DFT results

crystal; space group; theory; ω_LO,max [cm^-1]
palladium gold fluoride Pd2AuF8; C2/m; r2SCAN and HSE06; 603
barium strontium iridium oxide Ba2SrIrO6; Fm-3m; PBEsol+U; 682
defect chalcopyrite zinc gallium selenide; -; r2SCAN; 273
NiSc2SnO6; R3; r2SCAN+U and HSE06; 713
barium silver sulfide Ba3Ag2S4; C2/m; r2SCAN and r2SCAN+rVV10; 270
monoclinic caesium hydrogen sulfate; -; r2SCAN; 2969
Ge2Ta2O8(SO4); Cc; r2SCAN; 1248
MoS2Se4W2; P3m1; r2SCAN and r2SCAN+rVV10; 425
CdInPS; R3m; r2SCAN and r2SCAN+rVV10; 348
rubidium lithium vanadium oxide Rb2LiVO4; Cmc21; r2SCAN; 907
H2KO3PS; Cm; r2SCAN; 2826
C2H6BaN8O4; C2/c; r2SCAN and r2SCAN+rVV10; 3576
CaBi2F12; P-1; r2SCAN and r2SCAN+rVV10; 617
ZnC2S2O6F6 (zinc trifluoromethanesulfonate); R-3; r2SCAN and r2SCAN+rVV10; 1311
palladium gold fluoride PdAu2F8; P21/c; r2SCAN and HSE06; 638
CoAl4B2O10; P21/c; r2SCAN+U and PBEsol+U; 1174
barium zinc fluoride Ba2ZnF6; Cmce; r2SCAN; 506
SnSO4 (stannous sulfate); Pnma; r2SCAN and r2SCAN+rVV10; 1245
COS; R3m; r2SCAN and r2SCAN+rVV10; 2135
H2O10U3; P-1; r2SCAN; 3583
S4Y2Zn thiospinel; -; r2SCAN; 345
magnesium zinc oxide Mg2ZnO3; Cmc21; r2SCAN; 692
iron palladium fluoride FePdF6; R-3; r2SCAN+U and HSE06; 646
CuScSe2SrTe; Cmcm; r2SCAN and r2SCAN+rVV10; 261